DFT results

r2SCAN+U run on CsLiUCl6 (space group No. 149) finished: sizes of spin moments (with spin-orbit coupling, U) = 1.77 μB, net spin moment (with spin-orbit coupling) = 1.90 μB per formula unit